r²SCAN+rVV10 gives P63/mmc Hf(10-10)/I4/mcm Co2B(101) a work of separation of 5.15 J/m², a shortest distance across of 2.31 Å and a contact potential of -0.569 eV.